Simulation summary

AlCu₃ (space group #123) / rSCAN / electronic density of states near the Fermi level (within about 0.2 eV): 0.287 states/eV per atom / average band velocity magnitude at E_F: 10.57 10⁵ m/s
ScZrIn (space group #107) / GGA-PBEsol / electronic density of states near the Fermi level (within about 0.2 eV): 0.684 states/eV per atom / average band velocity magnitude at E_F: 3.775 10⁵ m/s / arithmetic mean of the Voigt and Reuss shear moduli: 40.31 GPa / VRH Young's modulus: 104.5 GPa / elastic stiffness coefficient c11: 134.2 GPa / elastic stiffness coefficient c12: 44.42 GPa
VMn₃Ga₂C₂ (space group #156) / OFR2 / electronic density of states near the Fermi level (within about 0.2 eV): 0.515 states/eV per atom / spin polarization near the Fermi level: -31.40 % / maximum spin magnetic moment on a single atom: 2.478 μ_B
Pt5Zn3 (space group Cmmm), +2% uniaxial strain along [001], other dimensions held / TM / electronic density of states near the Fermi level (within about 0.2 eV): 0.534 states/eV per atom
Zr6ZnSb2 (space group P-62m), at 1 GPa / vdW-DF2 / electronic density of states near the Fermi level (within about 0.2 eV): 0.701 states/eV per atom
Ge₂W (space group #139) / TM (remark: doubtful: the cell isn't fully relaxed) / electronic density of states near the Fermi level (within about 0.2 eV): 0.258 states/eV per atom / average band velocity magnitude at E_F: 4.649 10⁵ m/s
Ge₂SSe₂Te (space group #156) / rev-vdW-DF2 / electronic density of states near the Fermi level (within about 0.2 eV): 0.451 states/eV per atom
Ta₂NbRu₂Cu, (110) slab, about 8 Å thick, with Ir for the outermost Ru / r²SCAN / electronic density of states near the Fermi level (within about 0.2 eV): 0.692 states/eV per atom
Sn₂Ge₃C (space group #156) / r²SCAN / electronic density of states near the Fermi level (within about 0.2 eV): 0.099 states/eV per atom
Nb2MoPd (space group P4/mmm) / GGA-PBEsol / electronic density of states near the Fermi level (within about 0.2 eV): 0.923 states/eV per atom / average band velocity magnitude at E_F: 3.884 10⁵ m/s / arithmetic mean of the Voigt and Reuss shear moduli: 63.52 GPa / VRH Young's modulus: 173.4 GPa / elastic stiffness coefficient c11: 315.5 GPa / elastic stiffness coefficient c12: 174.8 GPa
InGa3N2As2 (space group R3m) / PBEsol+D3(BJ) / electronic density of states near the Fermi level (within about 0.2 eV): 0.213 states/eV per atom
TiNiSi₄ (space group #166) / r²SCAN / electronic density of states near the Fermi level (within about 0.2 eV): 0.325 states/eV per atom / arithmetic mean of the Voigt and Reuss shear moduli: 85.32 GPa / VRH Young's modulus: 212.9 GPa / elastic stiffness coefficient c11: 238.3 GPa / elastic stiffness coefficient c12: 107.4 GPa / elastic stiffness coefficient c13: 67.57 GPa
Sc₄Te₃ (space group #166), on the lattice of Sc4Se3 / rVV10 / electronic density of states near the Fermi level (within about 0.2 eV): 0.615 states/eV per atom
CaZn₃Ge₂ (100) (space group #12), 21.5 Å film / HSE / electronic density of states near the Fermi level (within about 0.2 eV): 0.204 states/eV per atom
NbPt₂ (110) (space group #71), 6.8 Å film / r²SCAN / electronic density of states near the Fermi level (within about 0.2 eV): 0.570 states/eV per atom
AgPtPd₂ (space group #123), on the lattice of MgPtPd2 / GGA-PBEsol (remark: doubtful) / electronic density of states near the Fermi level (within about 0.2 eV): 1.038 states/eV per atom / average band velocity magnitude at E_F: 3.308 10⁵ m/s